Calculated properties

With DFT (r2SCAN), we obtain for TiNi4Cu (#216) an E_hull of 79 meV/atom, a cohesion energy of 4.76 eV/atom, a DOS at the Fermi level of 0.59 per eV per atom, an unrenormalised electronic heat capacity coefficient of 8.34 mJ/(mol K²) and a crystallographic density D_x of 8.26 g cm⁻³.
With DFT (r2SCAN), we obtain for VMo2 (#12) an E_hull of 8 meV/atom, a cohesion energy of 5.43 eV/atom, a DOS at the Fermi level of 0.54 per eV per atom, an unrenormalised electronic heat capacity coefficient of 3.81 mJ/(mol K²) and a crystallographic density D_x of 9.09 g cm⁻³.